Simulation summary

Sc2HfO (space group P6_3/mmc) by GGA-PBEsol → volume 16.6 Å³/atom
Mg3MnRh3 (space group R-3m) by r2SCAN with spin–orbit coupling → magnetic anisotropy constant 0.24 MJ/m³, magnetic anisotropy energy 0.17 meV per magnetic atom
Pb2HgO2F2 (space group C2/m) by DD-RSH-CAM → computed band gap by DD-RSH-CAM 4.73 eV
Y6FeSb2 (space group P-62m), Pb-for-Sb substitution (PbSb), 1/6 substitution by GGA-PBEsol → density of states within about 0.4 eV of the Fermi level 1.060 states/eV per atom, spin polarisation near the Fermi level 4.83 %, net spin moment of the cell 0.733 μB, largest spin moment on one atom 1.264 μB